| Compound | Space group | Theory | Remark | Result | experimental value |
|---|---|---|---|---|---|
| Ba(IO3)2 | Cc | r2SCAN+rVV10 | - | theoretical density 5.41 g/cc; energy of cohesion 3.65 eV per atom | Ba(IO3)2 (C2/c): density = 5.23 g/cm³ (293 K) |
| amorphous Hf59Al35Y6 oxide | - | r2SCAN+rVV10 | a learned potential made the glass | density (d) 7.333 g/cc; elastic modulus (E) 157.054 GPa; mean cation coordination number 5.794; mean bond length 2.038 angstrom; formation energy per atom (E_form) -3.575 eV per atom | - |
| Fe5Si3 | P63/mcm | DFT-r2SCAN | - | theoretical density 6.61 g/cc; decomposition energy (negative if stable) 6 meV/atom; energy of cohesion 4.91 eV per atom; density of states at the Fermi energy 0.55 per eV per atom | density = 6.55 g/cm³ (hexagonal) |
| Ba2Fe3O6(O2) | C2 | r2SCAN+U | - | theoretical density 3.90 g/cc; decomposition energy (negative if stable) 56 meV/atom | - |
| Cs₂Pb₂PoCO₃F₂ | P6̄m2, No. 187 | DFT-r2SCAN | - | theoretical density 6.24 g/cc; decomposition energy (negative if stable) 30 meV/atom; energy of cohesion 4.23 eV per atom | - |
| amorphous Cu59Zr41 | - | DFT-r2SCAN | a learned potential made the glass | mass per unit volume 7.61 g/cc | - |
| FeMnGdSrO₆ | P2₁, No. 4 | r2SCAN+U | - | theoretical density 6.61 g/cc; decomposition energy (negative if stable) -3 meV/atom | - |
| Zn₄YCa | Immm, No. 71 | DFT-r2SCAN | - | theoretical density 5.26 g/cc; decomposition energy (negative if stable) 18 meV/atom; energy of cohesion 2.38 eV per atom; density of states at the Fermi energy 0.48 per eV per atom | - |
| SnCuNi | I4/mmm, No. 139 | DFT-PBEsol | - | theoretical density 9.249 g/cc; average distance from each atom to its closest neighbor 2.520 angstrom; a 3.660 angstrom; cell parameter along the c axis 12.92 angstrom; avg. NN distance at the Ni site (9 neighbors) 2.563 angstrom | - |
| TaCoZn₃N₄ | Pm, No. 6 | DFT-r2SCAN | - | theoretical density 6.31 g/cc; decomposition energy (negative if stable) 68 meV/atom; energy of cohesion 4.44 eV per atom; density of states at the Fermi energy 0.14 per eV per atom | - |
| hcp Dy | P63/mmc | DFT-r2SCAN | - | theoretical density 8.33 g/cc; density of states at the Fermi energy 0.87 per eV per atom | density = 8.559 g/cm³ (hexagonal) |
| Pt₂NiCo | P4/mmm, No. 123 | DFT-r2SCAN | - | theoretical density 15.95 g/cc; decomposition energy (negative if stable) 7 meV/atom; energy of cohesion 5.32 eV per atom; density of states at the Fermi energy 0.99 per eV per atom | - |
| PdCuTe₃ | P3̄m1, No. 164 | r2SCAN+rVV10 | - | theoretical density 7.54 g/cc; decomposition energy (negative if stable) 17 meV/atom; energy of cohesion 3.44 eV per atom; density of states at the Fermi energy 0.44 per eV per atom | - |
| amorphous Ge24Si10Se41Te25 | - | r2SCAN+rVV10 | a learned potential made the glass | mass per unit volume 4.43 g/cc | - |
| HfNb2O7 | C2/c | DFT-r2SCAN | - | theoretical density 6.44 g/cc; decomposition energy (negative if stable) 11 meV/atom; energy of cohesion 7.06 eV per atom | - |
| Ni₆WNb | P4/mmm, No. 123 | DFT-r2SCAN | - | theoretical density 11.05 g/cc; decomposition energy (negative if stable) 19 meV/atom; energy of cohesion 5.45 eV per atom; density of states at the Fermi energy 0.48 per eV per atom | - |
| NaTa7Nb2C9 | P1 | DFT-r2SCAN | - | theoretical density 11.71 g/cc; decomposition energy (negative if stable) 111 meV/atom; energy of cohesion 7.81 eV per atom; density of states at the Fermi energy 0.20 per eV per atom | - |
| AgMn₅As₂ | Amm2, No. 38 | r2SCAN+rVV10 | - | theoretical density 7.03 g/cc; decomposition energy (negative if stable) 89 meV/atom; energy of cohesion 3.53 eV per atom; density of states at the Fermi energy 0.41 per eV per atom | - |
| amorphous SiO₂–La₂O₃–Al₂O₃ (75.8 mol% SiO₂, 14.3 mol% La₂O₃, 9.9 mol% Al₂O₃) | - | a learned potential | - | mass per unit volume 3.303 g/cc; number of atoms per unit volume 67.803 atoms/nm³; mean cation coordination number 4.684 | - |
| In₄SCl₃ | Pm3̄m, No. 221 | r2SCAN+rVV10 | - | theoretical density 4.38 g/cc; energy of cohesion 2.92 eV per atom; density of states at the Fermi energy 0.307 per eV per atom | - |
| W₁₆Ti₁₇B₃₂C₁₇ | P6̄m2, No. 187 | DFT-r2SCAN | - | theoretical density 9.40 g/cc; decomposition energy (negative if stable) 22 meV/atom; energy of cohesion 7.25 eV per atom; density of states at the Fermi energy 0.16 per eV per atom | - |
| SnInSr₂O₆ | P2₁/c, No. 14 | DFT-r2SCAN | - | theoretical density 6.08 g/cc | - |
| CuNd₃SiS₇ | P6₃, No. 173 | r2SCAN+rVV10 | - | theoretical density 4.85 g/cc; decomposition energy (negative if stable) -61 meV/atom | density = 4.901 g/cm³ (hexagonal, calculated from X-ray cell) |
| La21Mn8Sn7C12 | Fm-3m | DFT-r2SCAN | - | theoretical density 6.24 g/cc; decomposition energy (negative if stable) -29 meV/atom; energy of cohesion 5.17 eV per atom; density of states at the Fermi energy 0.70 per eV per atom | - |